Calculated properties

Within r2SCAN+rVV10, As2 Au1 Cs1 K4 (P63/mmc) is found to have an As 4s PDOS per atom integrated over occupied states of 1.8, a DOS-weighted average of E − E_VBM over occupied As 4s states of -9.35 eV, an As 4p PDOS per atom integrated over occupied states of 4.6 and a DOS-weighted average of E − E_VBM over occupied As 4p states of -0.89 eV.
Ga10 Mn1 Y2 (I4/mmm) was studied in r2SCAN meta-GGA, where its Ga 4p PDOS per atom integrated over occupied states equals 2.2 and its normalized first moment of the occupied Ga 4p projected density of states about EF equals -4.04 eV.